Task: estimate the r2SCAN meta-GGA result for MgCd2Hg2Se5 (R3m).
Answer: volume per atom 28.6 Å³ per atom

Q: What does r2SCAN+rVV10 give for BeMgTe2 (Pmn2_1)?
A: The volume per atom is 27.4 Å³ per atom.